Simulation summary

At the r2SCAN+rVV10 level, P63/mmc Re(10-10) on Fm-3m BaO(100) (remark: this method failed a lab check: work of separation) shows a work of separation of 1.42 J/m².

According to r2SCAN+rVV10, HfTe2 (0001) [P-3m1] on top of Ba2SnO4 (001) [I4/mmm] (remark: this method failed a lab check: work of separation) has a work of separation of 0.33 J/m².

At the r2SCAN+rVV10 level, PbClF (001) [P4/nmm] on top of SnO (001) [P4/nmm] shows a work of separation of 0.198 J/m², a shortest distance across of 3.56 Å and an interface dipole of 0.0840 eV.

According to r2SCAN+rVV10, the Ta3IrSe8 bilayer (remark: this method failed a lab check: work of separation) has a work of separation of 0.337 J/m².

According to r2SCAN+rVV10, V3Sn (111) [Pm-3n] on top of MoGe2 (001) [Pnma] has a work of separation of 4.45 J/m², a shortest distance across of 2.39 Å and a contact potential of -0.24 eV.

At the r2SCAN+rVV10 level, Fm-3m SrO(100) on Pmc21 AlGaN2(010) [wurtzite (10-10)] shows a work of separation of 1.03 J/m², a shortest distance across of 1.93 Å and an interface dipole of -2.20 eV.

At the r2SCAN+rVV10 level, Pm-3m YPd3(100) on I4/mmm MoSi2(001) shows a work of separation of 4.23 J/m², a shortest distance across of 2.25 Å and a contact potential of 0.196 eV.

At the r2SCAN+rVV10 level, P63/mmc Zr(10-11) on I41md NbP(101) shows a work of separation of 5.14 J/m², a shortest distance across of 2.63 Å and a contact potential of -1.77 eV.

According to r2SCAN+rVV10, P-421c Pd4Se(110) on P-6m2 WC(10-11) has a work of separation of 4.63 J/m², a shortest distance across of 2.08 Å and a contact potential of 0.394 eV.

At the r2SCAN+rVV10 level, R-3m B13C2(0001) on P63/mmc Cr2AlC(0001) shows a work of separation of 5.25 J/m², a shortest distance across of 2.12 Å and a contact potential of 0.272 eV.

According to r2SCAN+rVV10, RuB2 (001) [Pmmn] on top of AlN (11-20) [P63mc] (remark: this method failed a lab check: work of separation) has a work of separation of 1.99 J/m².

At the r2SCAN+rVV10 level, GdVO4 (110) [I41/amd] on top of Ba3P14 (010) [P21/c] shows a work of separation of 0.62 J/m², a shortest distance across of 2.56 Å and an interface dipole of -0.55 eV.

At the r2SCAN+rVV10 level, CaMg2As2 (0001) [P-3m1] on top of InP (111)B [F-43m], fit 2 shows a work of separation of 1.47 J/m², a shortest distance across of 2.49 Å and an interface dipole of -1.20 eV.

At the r2SCAN+rVV10 level, Sr3SiO5 (110) [P4/ncc] on top of CaSnO3 (0001) [R-3] shows a work of separation of 1.44 J/m², a shortest distance across of 2.14 Å and an interface dipole of 0.89 eV.

At the r2SCAN+rVV10 level, Cu2GeS3 (010) [Cc] on top of LiC (011) [Immm] shows a work of separation of 0.907 J/m², a shortest distance across of 1.92 Å and an interface dipole of 2.62 eV.

According to r2SCAN+rVV10, Pca21 HfO2(210) on R-3c InF3(01-12) has a work of separation of 1.48 J/m², a shortest distance across of 2.03 Å and an interface dipole of 0.06 eV.

According to r2SCAN+rVV10, LiPd (0001) [P-6m2] on top of CuS (0001) [P63/mmc], fit 2 has a work of separation of 4.18 J/m², a shortest distance across of 2.14 Å and a contact potential of -0.0241 eV.

At the r2SCAN+rVV10 level, C2/m Hf2Te(100) on P2/c ZnWO4(110) (remark: this method failed a lab check: work of separation) shows a work of separation of 1.67 J/m².

According to r2SCAN+rVV10, Co (0001) [P63/mmc] on top of CaCN2 (01-12) [R-3m] (remark: this method failed a lab check: work of separation) has a work of separation of 0.887 J/m².

At the r2SCAN+rVV10 level, LaScO3 (001) [Pnma] on top of CaS (100) [Fm-3m] shows a work of separation of 0.903 J/m², a shortest distance across of 2.28 Å and an interface dipole of -0.0896 eV.

At the r2SCAN+rVV10 level, P63/mmc WS2(0001) on Imma Ca3GeO(011) shows a work of separation of 0.70 J/m², a shortest distance across of 2.78 Å and an interface dipole of 1.19 eV.

At the r2SCAN+rVV10 level, LiCoO2 (10-14) [R-3m] on top of AlSb (110) [F-43m] shows a work of separation of 0.74 J/m², a shortest distance across of 1.80 Å and an interface dipole of -0.51 eV.

At the r2SCAN+rVV10 level, ScTaO4 (110) [P2/c] on top of GdAlO3 (100) [Pnma] shows a work of separation of 1.74 J/m², a shortest distance across of 2.12 Å and an interface dipole of 0.904 eV.

At the r2SCAN+rVV10 level, TaC (100) [Fm-3m] on top of SrAg5 (10-10) [P6/mmm] shows a work of separation of 1.40 J/m², a shortest distance across of 2.43 Å and a contact potential of 0.53 eV.